1. Pr23Os7Tl4 (#186): DFT (r2SCAN) resistivity scaling figure of merit ρ0 × λ 70.6 10⁻¹⁶ Ω m², best-axis resistivity scaling figure of merit ρ0 × λ 55.0 10⁻¹⁶ Ω m², worst-axis ρλ product 82.3 10⁻¹⁶ Ω m², spin polarization of the current (negative for minority spin) 0.00 %
2. Ag3In8Ga (#89): DFT (r2SCAN) resistivity scaling figure of merit ρ0 × λ 12.4 10⁻¹⁶ Ω m², best-axis resistivity scaling figure of merit ρ0 × λ 12.2 10⁻¹⁶ Ω m², worst-axis ρλ product 12.7 10⁻¹⁶ Ω m², spin polarization of the current (negative for minority spin) 0.00 %